Calculated properties

calcite-type AlBO3
functional: DD-r2SCANH
minimum direct energy gap less the fundamental gap with the dielectric-dependent hybrid DD-r²SCANH: 0.11 eV

TiCu4S4 (P-43m)
functional: DD-r2SCANH with spin-orbit coupling
minimum direct energy gap less the fundamental gap with the dielectric-dependent hybrid DD-r²SCANH: 0.15 eV